Calculated properties

PBE+U gives rhombohedral barium manganese rhenium oxide (Ba4MnRe2O12) [R-3m, no. 166] a unit-cell volume (hexagonal axes) of 823.1 Å³ and a number of formula units Z of 3. PET-OMat-S (machine-learned potential) predicts that tetragonal intermetallic Fe2Ni3 [I4/mmm, no. 139] has a unit-cell volume (10 atoms) of 114.0 Å³ and a volume per atom of 11.40 Å³. DFT (r2SCAN) predicts that rhombohedral SnYSb4Te4 [R-3m, no. 166] has a unit-cell volume (hexagonal axes) of 2007 Å³, a number of atoms in the cell of 60 and a volume per atom of 33.45 Å³. DFT (r2SCAN) predicts that MgAuGa [F-43m] has a unit-cell volume (12 atoms) of 237.8 Å³.